Formula  Space group  Functional  Remark  Result
LaPt5As  R-3m  DFT (r2SCAN)  -  volume of the unit cell (hexagonal axes) 758.1 Å³; number of formula units Z 6
Al$_3$As$_2$Sb  I$\bar{4}$m2  DFT (r2SCAN)  -  volume of the conventional unit cell (12 atoms) 299.6 Å³
Ag2H6As2IBr  Pm  r²SCAN+D4  -  cell volume 221.6 Å³; number of atoms in the cell 12
Na$_4$TeO$_5$  P$\bar{1}$  DFT-PBEsol  -  unit-cell volume 247.0 Å³; number of atoms in the cell 20; volume per atom 12.35 Å³
Pb₂HfNbO₆  I4/m  DFT-PBE  -  unit cell volume 277.5 Å³; number of atoms in the cell 20
Si$_3$GeS$_4$  Cm  r²SCAN+D3(BJ)  -  unit-cell volume (16 atoms) 360.4 Å³
Cd7Se6Te  C2/m  DFT-PBEsol  -  unit-cell volume (28 atoms) 647.2 Å³; volume per atom 23.12 Å³
AgIn2PTe2  I-4m2  DFT-PBEsol  doubtful: it relaxed to a cell whose proportions differ from the given one's by over 8%  conventional cell volume (Z = 2) 363.4 Å³
Y₂Ir₅ZnB₂  P4/mbm  DFT (r2SCAN)  -  unit cell volume (20 atoms) 285.8 Å³; volume per atom 14.29 Å³
AgCu7  P4/mmm  AM05  -  unit cell volume 96.40 Å³; number of formula units Z 1
Ce4PSe3  Cmmm  r²SCAN+rVV10  -  unit-cell volume 429.9 Å³; number of formula units Z 2
Ba$_2$Ag$_2$HfS$_5$  C2/m  hybrid DFT (HSE06)  -  conventional cell volume 483.1 Å³; number of formula units Z 2; volume per atom 24.15 Å³
BeGeN$_2$  Pna2$_1$  DFT (r2SCAN)  -  unit cell volume (32 atoms) 299.8 Å³
Ca$_3$Ti$_2$O$_7$  I4/mmm  OFR2  -  unit-cell volume 285.3 Å³; number of atoms in the cell 24
HfAu  P4/mmm  DFT-PBEsol  -  volume of the unit cell 37.35 Å³; number of formula units Z 1
CdHg5Te6  P3m1  CHGNet 0.3.0 (machine-learned potential)  -  conventional cell volume 441.9 Å³; number of formula units Z 1
YCdScTe$_4$  Imma  r²SCAN+rVV10  -  unit cell volume (Z = 4) 933.8 Å³
RbAg7B24O40  P1  r²SCANh  -  volume of the unit cell (Z = 1) 675.4 Å³; volume per atom 9.380 Å³
TiV5  Cmmm  DFT (r2SCAN)  -  unit cell volume 166.5 Å³; number of formula units Z 2; volume per atom 13.88 Å³
NbZn  P21/m  PET-MAD-S 1.6 (machine-learned potential)  -  unit cell volume (4 atoms) 64.32 Å³
Na2TeCl4I2  I4/m  DFT (r2SCAN)  -  cell volume (Z = 2) 608.4 Å³
SnSb (tin antimonide)  P6/mmm  PET-OMat-S (machine-learned potential)  -  unit cell volume (Z = 1) 57.78 Å³
Pd$_2$NiAu$_3$Sn$_6$  C2/m  DFT (r2SCAN)  -  unit cell volume 497.1 Å³; number of atoms in the cell 24
Bi$_4$O$_3$(BO$_3$)$_2$  P2$_1$/c  PBE+D3  -  volume of the unit cell 821.4 Å³; number of formula units Z 4